| Formula | Symmetry | Theory | Result |
|---|---|---|---|
| K2TlSbCl6 | R3 | r²SCAN+SOC | valence spin splitting 0.00 meV; valence spin splitting coefficient α 0.16 eV Å; conduction split off energy 0.72 eV; conduction spin splitting 120 meV; conduction spin splitting coefficient α 0.92 eV Å |
| HgSnSe | R3m | r²SCAN+SOC | valence spin splitting 36 meV; conduction spin splitting 8 meV; conduction spin splitting coefficient α 0.28 eV Å |
| K3NiH5 | P4/mbm | r²SCAN+SOC | valence spin splitting 0.00 meV; valence spin splitting coefficient α 0.00 eV Å; conduction spin splitting 0.00 meV; conduction spin splitting coefficient α 0.00 eV Å |
| Cs2CaBr3Cl | Immm | r²SCAN+SOC | valence spin splitting 0.00 meV; valence spin splitting coefficient α 0.00 eV Å; conduction spin splitting 0.00 meV; conduction spin splitting coefficient α 0.00 eV Å |
| (N2H5)4(P4O12) | P-1 | r²SCAN+SOC | valence spin splitting 0.00 meV; valence spin splitting coefficient α 0.00 eV Å; conduction spin splitting 0.00 meV; conduction spin splitting coefficient α 0.00 eV Å |
| RaCN2 | R-3m | r²SCAN+SOC | valence spin splitting 0.00 meV; valence spin splitting coefficient α 0.00 eV Å; conduction spin splitting 0.00 meV; conduction spin splitting coefficient α 0.00 eV Å |
| ThNiSn | F-43m | r²SCAN+SOC | valence spin splitting 0.00 meV; conduction spin splitting 0.00 meV |
| Bi3InS6 | Cmc21 | r²SCAN+SOC | valence spin splitting 21 meV; conduction spin splitting 640 meV |
| LiAg2SbCl6 | R3 | r²SCAN+SOC | valence spin splitting 43 meV; conduction spin splitting 46 meV; conduction spin splitting coefficient α 0.32 eV Å |
| Ba6RhAs2Br3 | C2/m | r²SCAN+SOC | valence spin splitting 0.00 meV; valence spin splitting coefficient α 0.00 eV Å; conduction spin splitting 0.00 meV; conduction spin splitting coefficient α 0.00 eV Å |
| phosphoryl nitride | Cc | r²SCAN+SOC | valence spin splitting 2 meV; conduction spin splitting 0.00 meV |
| C9H14BrNO | Cc | r²SCAN+SOC | valence spin splitting 2 meV; conduction spin splitting 2 meV |
| CaYb(CN2)Br2 | Cm | r²SCAN+SOC | valence spin splitting 15 meV; valence spin splitting coefficient α 0.06 eV Å; conduction spin splitting 0.00 meV |
| CaIn2As2O7 | R32 | r²SCAN+SOC | valence spin splitting 0.00 meV; conduction spin splitting 0.00 meV |
| apatite-type barium vanadate chloride | - | r²SCAN+SOC | valence spin splitting 0.00 meV; valence spin splitting coefficient α 0.00 eV Å; conduction spin splitting 0.00 meV; conduction spin splitting coefficient α 0.00 eV Å |
| Sr6TiO8 | Fm-3m | r²SCAN+SOC | valence spin splitting 0.00 meV; valence spin splitting coefficient α 0.00 eV Å; conduction spin splitting 0.00 meV; conduction spin splitting coefficient α 0.00 eV Å |
| RbTlMgCl4 | P2_1/m | r²SCAN+SOC | valence spin splitting 0.00 meV; valence spin splitting coefficient α 0.00 eV Å; conduction spin splitting 0.00 meV; conduction spin splitting coefficient α 0.00 eV Å |
| KGeON | Pca21 | r²SCAN+SOC | valence spin splitting 4 meV; conduction spin splitting 0.00 meV |
| AgInSnSe4 | Imma | r²SCAN+SOC | valence spin splitting 0.00 meV; valence spin splitting coefficient α 0.00 eV Å; conduction spin splitting 0.00 meV; conduction spin splitting coefficient α 0.00 eV Å |
| BaLaInO4 | P21/c | r²SCAN+SOC | valence spin splitting 0.00 meV; valence spin splitting coefficient α 0.00 eV Å; conduction spin splitting 0.00 meV; conduction spin splitting coefficient α 0.00 eV Å |
| FeAsSe | P21/c | r²SCAN+SOC | valence spin splitting 0.00 meV; valence spin splitting coefficient α 0.00 eV Å; conduction spin splitting 0.00 meV; conduction spin splitting coefficient α 0.00 eV Å |
| thallium tribromide | R-3 | r²SCAN+SOC | valence spin splitting 0.00 meV; valence spin splitting coefficient α 0.00 eV Å; conduction spin splitting 0.00 meV; conduction spin splitting coefficient α 0.00 eV Å |
| BaAgScSe3 | P2_1/m | r²SCAN+SOC | valence spin splitting 0.00 meV; valence spin splitting coefficient α 0.00 eV Å; conduction spin splitting 0.00 meV; conduction spin splitting coefficient α 0.00 eV Å |
| C11H9Cl2NO2 | P-1 | r²SCAN+SOC | valence spin splitting 0.00 meV; valence spin splitting coefficient α 0.00 eV Å; conduction spin splitting 0.00 meV; conduction spin splitting coefficient α 0.00 eV Å |